Computed values

## monoclinic nickel gallium antimonide Ni₃Ga₂Sb₄ (P2₁/m)
r2SCAN+rVV10 results
volume of the conventional unit cell (Z = 4): 667.1 Å³